Within r2SCAN, the 119Sn Mössbauer spectrum of Ba8Ga2Sn (space group C2/m) is found to have an isomer shift (IS) at the Sn site relative to CaSnO₃ or SnO₂ of 2.00 mm/s, a Sn Mössbauer ΔE_Q of -0.77 mm/s, a Sn-site V_zz of 8.24 ×10²¹ V/m² and a Sn-site field-gradient asymmetry parameter of 0.92.

ilmenite-type lithium metaarsenate was studied in r2SCAN, where its electron effective mass equals 0.57 m_0.

Zr₇Ca₂O₁₆ (space group R-3, No. 148) was studied in r2SCAN, where its specific heat (300 K) equals 0.502 kJ/(kg K).

Within r2SCAN, HgBeS2 (space group R3m) (remark: without LO-TO splitting) is found to have an ω_max(Γ) of 589 1/cm.

Within r2SCAN, Na3NpO4(OH)2·2H2O (space group P21/c) is found to have a Np 6d orbital occupancy per atom of 1.8, an occupied Np 6d band centre relative to the VBM of -3.10 eV, a Np 5f orbital occupancy per atom of 3.6, an occupied Np 5f band centre relative to the VBM of -1.71 eV, an O 2p orbital occupancy per atom of 4.8 and an occupied O 2p band centre relative to the VBM of -2.42 eV.

amorphous 63Ta₂O₅·37Ga₂O₃ was studied in r2SCAN+rVV10 (remark: a learned potential made the glass), where its ion-clamped dielectric constant equals 3.90 and its static relative permittivity equals 14.7.

The (011) surface of NaTbP2S6 (space group P-1) (ending in S over Na, from the bulk band edges) was studied in HSE06 (remark: 4f levels left out), where its valence band maximum below the vacuum level equals 6.46 eV.

Within r2SCAN+rVV10, SnCaS₂ (space group P2₁/m, No. 11) is found to have a valence-band density-of-states effective mass of 0.48 m_0, an effective density of states for holes at T = 300 K of 8.4e+18 cm^-3 and a valence-band separation E_v1 − E_v2 of 0.24 eV.

the ordered Ge₀.₅Si₀.₅O₂(021) surface (space group P2/c, No. 13) was studied in r2SCAN, where its valence band maximum below the vacuum level equals 8.17 eV.

Within r2SCAN, ordered AuIn₀.₇₅Ga₀.₂₅ (space group P2/c, No. 13) is found to have an Au 5d orbital occupancy per atom of 9.6, a barycentre of the filled part of the Au 5d band referenced to the Fermi energy of -4.88 eV, an In 5s orbital occupancy per atom of 1.4, a barycentre of the filled part of the In 5s band referenced to the Fermi energy of -5.15 eV, an In 5p orbital occupancy per atom of 1.9 and a barycentre of the filled part of the In 5p band referenced to the Fermi energy of -3.88 eV.

Ga₃RhRu₂Sc₃ (space group P-62m, No. 189) was studied in r2SCAN (remark: metallic, and in good metals electrons carry most of the heat), where its Pugh's ductility index (B/G) equals 4.28, its longitudinal elastic wave velocity (v_l) equals 4.93 km s⁻¹, its transverse elastic wave velocity v_t equals 2.08 km s⁻¹, its mean sound speed equals 2.35 km s⁻¹, its Debye temperature θ_D equals 275 K and its κ_L,min equals 0.78 W m-1 K-1.

Within rVV10, Ge4Te4SSe3 (space group Cm) is found to have a volume of 27.7 Å^3/atom.

LiI (space group P-3m1) (-1% uniaxial strain along [1-100]) was studied in rVV10, where its E_strain equals 0.102 meV per atom and its tension-positive uniaxial stress equals -0.101 GPa.

SnCa₁₂Si₃O₄ (space group Pm, No. 6) was studied in r2SCAN, where its volume equals 21.3 Å^3/atom.

The Cd 3d5/2 core level of CdZn4Te4Se (space group Imm2) was studied in HSE06, where its core-electron binding energy (CEBE) measured from the VB top equals 402.26 eV.

U₂PaRb₃As₆ (space group C2/m, No. 12) was studied in r2SCAN+rVV10, where its E above hull equals 32 meV per atom, its cohesive energy per atom equals 4.18 eV atom⁻¹, its calculated density equals 6.32 g cm⁻³ and its ΔE_f with SOC equals -0.889 eV atom⁻¹.